Computed values

Zn<sub>3</sub>InGaO<sub>6</sub> [No. 160]; r²SCAN with spin–orbit coupling; S<sub>undoped</sub>(900 K) -732 uV/K
SrSi7P10 [P1]; r²SCAN with spin–orbit coupling (remark: The undoped crystal's own electrons and holes change the coefficient by 10 μV/K or more up to 10¹⁹ per cm³ at 900 K, and the second set's often at heavier doping and lower temperature too. Those values hang on the gap, and on giving electrons and holes the same relaxation time. r2SCAN usually makes a gap too narrow. HSE06 gives these bands a gap of 1.36 eV); intrinsic thermopower along the most conductive direction at 600 K -553 uV/K; intrinsic thermopower along the most conductive direction at 900 K -441 uV/K; Seebeck coeff. (intrinsic, 2nd most conductive direction, 600 K) -743 uV/K; Seebeck coeff. (intrinsic, 2nd most conductive direction, 900 K) -552 uV/K; zero-doping Seebeck coefficient at 600 K in the third most conductive principal direction -387 uV/K; zero-doping Seebeck coefficient at 900 K in the third most conductive principal direction -391 uV/K
AgIn<sub>3</sub>P<sub>2</sub>Se<sub>2</sub> [No. 115]; r²SCAN with spin–orbit coupling (remark: The undoped crystal's own electrons and holes change the coefficient by 10 μV/K or more up to 10¹⁸ per cm³ at 600 K and up to 10¹⁹ at 900 K, and the second set's often at heavier doping and lower temperature too. Those values, of which some even have their sign reversed, hang on the gap, and on giving electrons and holes the same relaxation time. r2SCAN usually makes a gap too narrow. HSE06 gives these bands a gap of 0.92 eV); S<sub>undoped</sub>(300 K) -590 uV/K; S<sub>undoped</sub>(600 K) -287 uV/K; S<sub>undoped</sub>(900 K) -188 uV/K
BeZnSn<sub>2</sub>As<sub>4</sub> [No. 82]; r²SCAN with spin–orbit coupling (remark: The undoped crystal's own electrons and holes change the coefficient by 10 μV/K or more up to 10¹⁸ per cm³ at 900 K, and the second set's often at heavier doping and lower temperature too. Those values hang on the gap, and on giving electrons and holes the same relaxation time. r2SCAN usually makes a gap too narrow. HSE06 gives these bands a gap of 1.09 eV); S<sub>undoped</sub>(600 K) -275 uV/K; S<sub>undoped</sub>(900 K) -146 uV/K
Tl<sub>2</sub>ZrS<sub>3</sub> [No. 11]; HSE06 with spin–orbit coupling; intrinsic thermopower along the most conductive direction at 900 K 653 uV/K; Seebeck coeff. (intrinsic, 2nd most conductive direction, 900 K) -438 uV/K; zero-doping Seebeck coefficient at 900 K in the third most conductive principal direction 112 uV/K
chalcopyrite ZnSiAs2 [I-42d]; HSE06 with spin–orbit coupling; Seebeck coefficient S<sub>a</sub> of the undoped material at 900 K -178 uV/K; thermopower S (undoped, c direction, 900 K) -98 uV/K
NaCl-type SnSe; HSE06 with spin–orbit coupling; S<sub>undoped</sub>(300 K) -71 uV/K; S<sub>undoped</sub>(600 K) -36 uV/K; S<sub>undoped</sub>(900 K) -14 uV/K
Bi<sub>3</sub>CuS<sub>5</sub> [No. 12]; r²SCAN with spin–orbit coupling (remark: The undoped crystal's own electrons and holes change the coefficient by 10 μV/K or more up to 10¹⁹ per cm³ at 300 K, up to 10²⁰ at 600 K and up to 10²⁰ at 900 K, and the second set's often at heavier doping and lower temperature too. Those values, of which some even have their sign reversed, hang on the gap, and on giving electrons and holes the same relaxation time. r2SCAN usually makes a gap too narrow. HSE06 gives these bands a gap of 0.38 eV); zero-doping Seebeck coefficient at 300 K in the third most conductive principal direction -125 uV/K; zero-doping Seebeck coefficient at 600 K in the third most conductive principal direction -82 uV/K; zero-doping Seebeck coefficient at 900 K in the third most conductive principal direction -91 uV/K
CaMgSn [No. 62]; r²SCAN with spin–orbit coupling (remark: The undoped crystal's own electrons and holes change the coefficient by 10 μV/K or more up to 10²⁰ per cm³ at 300 K, up to 10²⁰ at 600 K and up to 10²⁰ at 900 K, and the second set's often at heavier doping and lower temperature too. Those values, of which some even have their sign reversed, hang on the overlap, and on giving electrons and holes the same relaxation time. r2SCAN can close a real gap. HSE06 gives these bands no gap); Seebeck coefficient S<sub>a</sub> of the undoped material at 300 K 33 uV/K; Seebeck coefficient S<sub>a</sub> of the undoped material at 600 K 36 uV/K; Seebeck coefficient S<sub>a</sub> of the undoped material at 900 K 29 uV/K; thermoelectric power of the undoped crystal parallel to the b axis at 300 K -72 uV/K; thermoelectric power of the undoped crystal parallel to the b axis at 600 K -85 uV/K; thermoelectric power of the undoped crystal parallel to the b axis at 900 K -83 uV/K
Cu2InBS4 [I-4]; r²SCAN with spin–orbit coupling; S<sub>undoped</sub>(900 K) -612 uV/K
Ta<sub>3</sub>Ga<sub>2</sub> [No. 127]; HSE06 with spin–orbit coupling; S<sub>undoped</sub>(300 K) 8 uV/K; S<sub>undoped</sub>(600 K) 15 uV/K; S<sub>undoped</sub>(900 K) 21 uV/K
TaON [No. 109]; r²SCAN with spin–orbit coupling; Seebeck coefficient S<sub>a</sub> of the undoped material at 900 K -346 uV/K; thermopower S (undoped, c direction, 900 K) 333 uV/K
DyP [Fm-3m]; hybrid DFT (HSE06); S<sub>undoped</sub>(300 K) -6 uV/K; S<sub>undoped</sub>(600 K) -10 uV/K; S<sub>undoped</sub>(900 K) -13 uV/K
DyAuGe [P63mc]; r²SCAN with spin–orbit coupling (remark: The undoped crystal's own electrons and holes change the coefficient by 10 μV/K or more up to 10²⁰ per cm³ at 300 K, up to 10²⁰ at 600 K and up to 10²⁰ at 900 K, and the second set's often at heavier doping and lower temperature too. Those values, of which some even have their sign reversed, hang on the overlap, and on giving electrons and holes the same relaxation time. r2SCAN can close a real gap. In the DFT code and without spin-orbit coupling, HSE06 gives these bands no gap); S<sub>undoped</sub>(300 K) -33 uV/K; S<sub>undoped</sub>(600 K) -27 uV/K; S<sub>undoped</sub>(900 K) -16 uV/K
PtAu2F6 [P21/c]; HSE06 with spin–orbit coupling; S<sub>undoped</sub>(900 K) 124 uV/K